First-principles data

compound	space group	method	result
IrSb	P63/mmc	DFT-r2SCAN	unit cell volume 78.16 Å³; number of formula units Z 2
Cu2Sc2O5	Pna21, #33	DFT-PBEsol	unit cell volume (36 atoms) 399.2 Å³
CaCuZnMnSe4	Cm	DFT-r2SCAN	unit cell volume (Z = 14) 2592 Å³
TiO3	Cmcm, #63	rVV10	unit cell volume (Z = 4) 169.2 Å³